Simulation summary

According to r2SCAN, CsAc(CO3)2 (space group C2/c) has a volume of 16.7 Å³ per atom. According to r2SCAN, Na2Ho3F11 (space group P1, #1) has a density of 5.76 g/cm³ and an energy above competing phases of 54 meV/atom. According to vdW-DF-cx, KLiTe (space group P4/nmm) (+2% uniaxial strain along [001], other dimensions held) has an energy relative to the unstrained cell of 1.039 meV/atom and a uniaxial stress, positive in tension of 0.565 GPa. At the SevenNet-l3i5 (machine-learned potential) level, PbFe2ZrO6 (space group R3) shows a shear modulus (Hill average) of 49.24 GPa, a Young's modulus (Hill average) of 130.2 GPa, an elastic constant C11 of 230.6 GPa, an elastic constant C12 of 117.1 GPa, an elastic constant C13 of 69.46 GPa and an elastic constant C33 of 159.8 GPa. At the r²SCAN+U level, NaMn2F6 (space group C2, #5) shows a volume of 12.4 Å³ per atom. According to PET-OMat-S (machine-learned potential), SrTiO2Se (space group Pmm2, #25) (external pressure of 2.5 GPa) has a lowest optical phonon at the zone centre (negative if imaginary) of -117.0 cm⁻¹. At the r2SCAN level, EuBe3Al2O7 (space group Cm, #8) shows a calculated least direct gap of 1.90 eV. At the PET-MAD-S 1.6+D3(BJ) (machine-learned potential) level, zinc-blende cadmium telluride (external pressure of 1 GPa) shows a mean lattice thermal conductivity at 300 K of 4.663 W/(m K) and a mean lattice thermal conductivity at 300 K with a single isotope of each element of 4.756 W/(m K). When CdTe (F-43m) at ambient pressure is measured, the thermal conductivity is 6.3 W/(m K).